## double perovskite Ca2FeTaO6
r2SCAN+U results
log moment slope with log volume: 0.04
hydrostatic bulk modulus: 177 GPa